{"compound": "WNi₇", "space_group": "P6̄m2", "system": "neutral nickel vacancy defect (VNi) (site 3 of 3), 24-atom host supercell", "method": "DFT (r2SCAN)", "mean outward relaxation of the nearest neighbours around the defect [Å]": -0.028, "largest atomic shift in the host crystal [Å]": 0.060}
{"compound": "Hg₂CdS₃", "space_group": "C2", "system": "wavelength: 193", "method": "HSE06 with independent particles, at long wavelengths", "independent-particle refractive index n(λ → ∞) from the HSE06 band structure": 2.39, "zero-frequency IPA birefringence from the HSE06 band structure": 0.256}
{"compound": "BN0.969As0.031", "space_group": "F-43m", "system": "random alloy", "method": "DFT (r2SCAN)", "mean atomic volume [Å³/atom]": 6.1}
{"compound": "Sn₂(SO₄)₃", "space_group": "R3̄", "method": "r2SCAN+rVV10", "one-dimensional r.m.s. amplitude of vibration of tin atoms at 298 K [Å]": 0.097, "one-dimensional r.m.s. amplitude of vibration of sulfur atoms at 298 K [Å]": 0.093, "one-dimensional r.m.s. amplitude of vibration of oxygen atoms at 298 K [Å]": 0.122}
{"compound": "CsAgI₂", "space_group": "Cmc2₁", "method": "DFT (r2SCAN)", "crystallographic density Dx [g/cm3]": 4.86, "energy above the convex hull of competing phases [meV/atom]": 16, "cohesive energy [eV per atom]": 2.57}
{"compound": "Ta₂Ti₃VC₃", "space_group": "P3m1", "method": "BEEF-vdW", "E_f [eV per atom]": -0.57}
{"compound": "Ca3LaSi8", "space_group": "P-3m1", "method": "DFT (r2SCAN)", "E_f [eV per atom]": -0.46}
{"compound": "Sm₃CBr₅", "space_group": "P1̄", "method": "r2SCAN+rVV10", "electron m* at 8° relative to the a axis [m₀]": 0.81, "effective electron mass along a direction 8° from [010] [m₀]": 3.2, "electron effective mass at 3° from c* [m₀]": 12}
{"compound": "Cs₂NaYBr₆", "space_group": "R3̄m", "method": "r2SCAN+U, at the ground state's structure", "estimated depth of the Ce³⁺ 5d level below the conduction band edge [eV]": 1.18}
{"compound": "La₂PtCu", "space_group": "Amm2", "method": "DFT (r2SCAN)", "plasma frequency ωp [eV]": 4.33, "root-mean-square Fermi velocity [×10⁵ m/s]": 4.36, "figure of merit ρ0λ [×10⁻¹⁶ Ω m²]": 12.2, "minimum plasma frequency [eV]": 3.77, "maximum plasma energy ħω_p [eV]": 4.92, "resistivity × MFP along the best axis [×10⁻¹⁶ Ω m²]": 9.21}
{"compound": "La₄MgTe₇", "space_group": "Cm", "method": "r2SCAN+rVV10", "mh* (2° from c*) [m₀]": 0.27, "hole effective mass mh* at 2° from [100] [m₀]": 1.3, "effective hole mass parallel to b [m₀]": 1.4}
{"compound": "Ho₂CN₂O₂", "space_group": "P3̄m1", "system": "external pressure of 20 GPa", "method": "DFT (PBEsol)", "net spin moment [μB/atom]": 1.14}